First-principles data

According to r²SCAN, Ge2Si3C2 (R3m) has a volume of the conventional unit cell (hexagonal axes) of 629.4 Å³, a number of atoms in the cell of 42 and a volume per atom of 14.99 Å³.